DFT results

[hybrid DFT (HSE06)] Na2MgSi5O12 (P2/c), Li on Mg's site: (0/−1) defect level above the top of the valence band = 1.33 eV, (0/−1) defect level below the bottom of the conduction band = 5.67 eV
[DFT (r2SCAN)] Ba2Pt4Zn3Ge (No. 115): electronic density of states N(E_F) with SO coupling = 0.54 per eV per atom
[optPBE-vdW] IrCuS3 (C2/m): D(E) averaged from about 0.4 eV below to about 0.4 eV above E_F = 0.513 states/eV per atom
[Buckingham (force field)] anatase TiO2 (No. 141), +1% uniaxial strain along [110]: strain energy per atom = 0.564 meV atom⁻¹, tension-positive uniaxial stress = 1.595 GPa
[DFT (r2SCAN)] HfTi6In (No. 38): 5d orbital population per Hf atom (occupied states) = 3.1, barycentre of the filled part of the Hf 5d band referenced to the Fermi energy = -1.49 eV, 3d orbital population per Ti atom (occupied states) = 2.9, barycentre of the filled part of the Ti 3d band referenced to the Fermi energy = -1.17 eV, 5s orbital population per In atom (occupied states) = 1.2, barycentre of the filled part of the In 5s band referenced to the Fermi energy = -6.21 eV
[DFT (r2SCAN)] MgPd2 (No. 62): root-mean-square displacement of Mg along one axis at 298 K = 0.093 Å, root-mean-square displacement of Pd along one axis at 298 K = 0.085 Å
[r2SCAN+U] ZnNiAu2O6 (C2/c): plasma frequency = 1.34 eV, Fermi velocity v_F (rms) = 1.39 ×10⁵ m/s, resistivity–mean free path product (ρλ) = 42.4 ×10⁻¹⁶ Ω m², minimum plasma frequency = 1.09 eV, ħω_p (max) = 1.60 eV, resistivity scaling figure of merit ρλ for the best axis = 31.2 ×10⁻¹⁶ Ω m²
[DFT (r2SCAN)] Nd5Si3C (No. 193): Im ε_inter at ħω = 3 eV = 9.5, Im ε_inter at ħω = 5 eV = 9.6
[r2SCAN+rVV10 with HSE06 band edges] Au(001) on corundum-type In2O3(0001): n-type barrier height = 0.65 eV
[DFT (r2SCAN)] Ni4PdPt4 (No. 139): d_NN(Ni–Ni) = 2.60 Å, Ni–Pt nearest-neighbor distance = 2.62 Å, Pd–Pt nearest-neighbor distance = 2.62 Å
[r2SCAN+rVV10 and r2SCAN] BiGaTe (No. 6) (remark: signs depend on the cell's orientation): piezoelectric matrix element e11 (stress-charge form) = -0.06 C m⁻², piezoelectric matrix element e12 (stress-charge form) = 0.10 C m⁻², piezoelectric matrix element e13 (stress-charge form) = 0.01 C m⁻², piezoelectric matrix element e15 (stress-charge form) = 0.07 C m⁻², piezoelectric matrix element e24 (stress-charge form) = 0.13 C m⁻², piezoelectric matrix element e26 (stress-charge form) = 0.06 C m⁻²
[hybrid DFT (HSE06)] Na5Nd4Si4O16F (No. 82), substitutional aluminum on the silicon site (remark: 4f levels left out): (0/−1) defect level above the top of the valence band = 1.19 eV, (0/−1) defect level below the bottom of the conduction band = 5.13 eV